Simulation summary

K2CaI4 in C2/m by DFT-PBEsol → mean electronic relative permittivity 3.450, long-wavelength refractive index (mean over directions) 1.857